DFT results

Calculations on Cs2VF4 (space group I4/mmm) with PET-OMat-S (machine-learned potential) (remark: not the ground state) yield a cell volume (14 atoms) of 283.3 Å³.

With GFN1-xTB (tight binding), we obtain for Ru7Co (space group P4/mmm) a unit cell volume (8 atoms) of 108.3 Å³.

With r2SCAN, we obtain for Ta11VN12 (space group R32) a cell volume V (hexagonal axes, 72 atoms) of 763.9 Å³.

With LDA, we obtain for rock salt tin monotelluride (space group Fm-3m) a cell volume (Z = 4) of 241.4 Å³.

With PET-OMat-S (machine-learned potential), we obtain for ferroelectric perovskite cadmium titanium oxide (space group Pna2_1) a volume of the unit cell of 230.0 Å³, a number of formula units Z of 4 and a volume per atom of 11.50 Å³.

Calculations on Co11PbSi4 (space group Pm-3m) with r2SCAN (remark: doubtful) yield a volume of the conventional unit cell of 183.8 Å³ and a number of formula units Z of 1.

With r2SCAN, we obtain for PdCuAu3 (space group Cm) a unit-cell volume (Z = 2) of 159.1 Å³.

With r2SCAN, we obtain for SrLaN4 (space group C2) a volume of the unit cell of 179.7 Å³, a number of atoms in the cell of 12 and a volume per atom of 14.97 Å³.

With rVV10, we obtain for L12 Pt3Sn (space group Pm-3m) a volume of the conventional unit cell (Z = 1) of 69.52 Å³ and a volume per atom of 17.38 Å³.

With r2SCAN, we obtain for WCo2Ru (space group P4/mmm) a cell volume (Z = 1) of 49.92 Å³ and a volume per atom of 12.48 Å³.

Calculations on ScCoGa4 (space group Cmcm) with r2SCAN yield a cell volume V of 376.1 Å³ and a number of formula units Z of 4.

Calculations on ordered MgSiP0.5Sb1.5 (space group C2) with optB86b-vdW yield a conventional cell volume (16 atoms) of 443.8 Å³.

Calculations on Li2LuBiTe4 (space group P2/m) with r2SCAN+D3(BJ)+SOC yield a unit-cell volume of 225.8 Å³, a number of formula units Z of 1 and a volume per atom of 28.22 Å³.

Calculations on CaBeSiO4 (space group Cc) with PBE yield a unit cell volume of 317.2 Å³ and a number of formula units Z of 4.

Calculations on ordered Al0.5Ga0.5N (space group P4/mmm) with PBEsol yield a unit cell volume (4 atoms) of 35.50 Å³ and a volume per atom of 8.875 Å³.

Calculations on ordered InP0.5As0.5 (space group P-4m2) with r2SCAN yield a volume of the unit cell (4 atoms) of 108.3 Å³ and a volume per atom of 27.07 Å³.

With r2SCAN, we obtain for Y5Si3C (space group P63/mcm) a unit cell volume (18 atoms) of 400.3 Å³.

Calculations on Sr6SnO8 (space group Fm-3m) with r2SCAN yield a unit cell volume (60 atoms) of 1041 Å³ and a volume per atom of 17.35 Å³.

With r2SCAN, we obtain for KGaPH (space group P3m1) a cell volume V (Z = 1) of 79.52 Å³.

Calculations on CoAl3O6 (space group P2) with r2SCAN yield a unit cell volume (20 atoms) of 170.0 Å³.

With vdW-DF2, we obtain for Sr2YFeO6 (space group Fm-3m) (remark: not the ground state) a unit-cell volume of 556.9 Å³, a number of formula units Z of 4 and a volume per atom of 13.92 Å³.

With r2SCAN, we obtain for TaWCN (space group P-6) a unit cell volume (Z = 3) of 135.4 Å³ and a volume per atom of 11.28 Å³.

With r2SCAN, we obtain for Cu3Au-type PtCu3 a unit-cell volume of 50.06 Å³ and a number of atoms in the cell of 4.

Calculations on monoclinic zinc diarsenide with PBEsol yield a conventional cell volume of 551.3 Å³ and a number of formula units Z of 8.

With LDA, we obtain for half-Heusler TiNiSi a volume of the conventional unit cell of 163.6 Å³, a number of formula units Z of 4 and a volume per atom of 13.63 Å³.

With r2SCAN, we obtain for LaRhIn (space group P-62m) a volume of the unit cell (Z = 3) of 209.3 Å³ and a volume per atom of 23.26 Å³.

Calculations on Fe2Ni9Ge (space group P4/mmm) with r2SCAN+rVV10 yield a unit cell volume of 129.8 Å³ and a number of formula units Z of 1.

With r2SCAN, we obtain for Zn3In2Ge3N8 (space group Pc) a cell volume V (32 atoms) of 394.9 Å³.

Calculations on NiAl3 (space group Pmmm) with rev-vdW-DF2 yield a conventional cell volume of 56.32 Å³, a number of atoms in the cell of 4 and a volume per atom of 14.08 Å³.

Calculations on Nb2Ag2Hg7Pb5S4 (space group Pm) with r2SCAN yield a unit cell volume (40 atoms) of 982.0 Å³ and a volume per atom of 24.55 Å³.

With LDA, we obtain for Mg3Sr3As4P2 (space group P-62m) (remark: doubtful: the cells may differ in a second way, such as a distortion that only some of them made, so their differences needn't come from the stated change) a cell volume V (Z = 1) of 284.2 Å³.

With r2SCAN, we obtain for Ni3ZnGaAl (space group P3m1) a volume of the unit cell of 70.44 Å³, a number of formula units Z of 1 and a volume per atom of 11.74 Å³.